DFT (r2SCAN) gives La2Au4Zn3Al (#115) a computed band gap of 0.00 eV. DFT (r2SCAN) gives V3AuN (#74) a Fermi-level density of states of 0.54 per eV per atom. DFT (r2SCAN) predicts that Y4Pd6Pt7 (Im-3m) has an average Y Bader charge of 1.84 e, an average Pd Bader charge of -0.41 e and an average Pt Bader charge of -0.70 e. r2SCAN+U and HSE06 predicts that MnAlW2O8 (Pc) has an electronic dielectric constant of 5.21, an ionic dielectric constant of 13.3, a refractive index n of 2.28, a double refraction of 0.168, a reflectance in the transparent region below the gap of 0.153 and an αel of 17.9 Å³ per formula unit. r2SCAN+U shifted to the HSE06 gap gives Mn3TeO8 (Cmc21) a static index of refraction (electronic only) of 2.21, an electronic dielectric constant of 4.90, a 589 nm refractive index of 2.34, a Δn(λ → ∞) of 0.122, a Δn(589 nm) of 0.133 and a lowest photon energy with direct absorption coefficient α_dir ≥ 1 μm⁻¹ of 2.74 eV. r2SCAN+rVV10 predicts that Ra2Cu2PuS5 (#12) has an electron band mass of 5.90 m0. hybrid DFT (HSE06) gives a Sb vacancy in GeSb2Te4 (#160) (Wyckoff position 3a (0, 0, 0.24)) a (0/-) defect level above the top of the valence band of 0.00 eV, a (0/-) defect level below the bottom of the conduction band of 0.40 eV, a (-/2-) defect level above the top of the valence band of 0.00 eV, a (-/2-) defect level below the bottom of the conduction band of 0.40 eV, a (2-/3-) defect level above the top of the valence band of 0.00 eV and a (2-/3-) defect level below the bottom of the conduction band of 0.40 eV. r2SCAN+rVV10 with HSE06 band edges gives a F substitutional on Se in BaHgSe2 (#26) (Wyckoff position 2b at (0.5, 0.02, 0.28), most favourable chemical potential limit for the defect) a defect formation energy at mid-gap of 1.06 eV. DFT (r2SCAN) gives Cu2CdSiSe2S2 (Fmm2) (at 600 K) a phonon frequency below which 50% of the heat is carried of 29 1/cm and a phonon frequency below which 90% of the heat is carried of 64 1/cm. r2SCAN+rVV10 gives C24H26N4 (P-1) a single-crystal elastic constant C44 of 3.9 GPa, a single-crystal elastic constant C55 of 6.8 GPa, a single-crystal elastic constant C66 of 4.9 GPa, a single-crystal elastic constant C14 of -0.4 GPa, a single-crystal elastic constant C15 of -0.9 GPa and a single-crystal elastic constant C16 of -0.1 GPa. hybrid DFT (HSE06) predicts that a neutral Pt-on-Sn antisite defect in NbPt6Sn (#123) (32-atom cell, chemical potentials of the pure elements) (remark: doubtful: it includes the strain energy of another functional's geometry) has a formation energy of 0.80 eV. DFT (r2SCAN) predicts that MgZnSi2P4 (#82) has a root-mean-square displacement of Mg along one axis at 0 K of 0.058 angstrom, a root-mean-square displacement of Zn along one axis at 0 K of 0.047 angstrom, a root-mean-square displacement of Si along one axis at 0 K of 0.048 angstrom and a root-mean-square displacement of P along one axis at 0 K of 0.048 angstrom.